r²SCAN predicts that CoMnGe4 (I4/m, tetragonal) has a magnetic moment per formula unit of 0.92 μB.
r²SCAN gives PtPdMg2 (P4/mmm, tetragonal) a total spin moment of 0.00 μB per formula unit.
r2SCAN+rVV10 gives Sn3Ac2Ca3 (P6_3/mcm, hexagonal) a net magnetic moment of 0.00 μB/formula unit.
r2SCAN+U gives Li2CuCoO4 (R-3m) (remark: the magnetic order is undecided) a net moment per formula unit of 2.0 μB.
GGA-PBE gives Tb2RhSn2 (C2/m) (remark: 4f moments left out) a magnetic moment of 0.00 μB/formula unit.
r2SCAN+U gives MoLa6O12 (R-3, rhombohedral) a total magnetic moment per formula unit of 0.00 μB.
r2SCAN+rVV10 gives Sr2HgAs2 (Cmc21) a net moment per formula unit of 0.00 μB.
OFR2 predicts that Fe2CoGa (F-43m) has a net magnetic moment of 5.37 μB per formula unit.
r²SCAN predicts that SrAuH (P-6m2) has a total magnetic moment per formula unit of 0.00 μB.
r²SCAN predicts that VLaSrO4 (Cc, monoclinic) has a total magnetic moment per formula unit of 0.00 μB.
r2SCAN+rVV10 gives Li4MnGaSb3 (Pmmn) a total magnetic moment per formula unit of 0.00 μ_B.
GGA-PBE predicts that Zr4CeN5 (R-3m, rhombohedral) has a total magnetic moment of 0.00 μB per formula unit.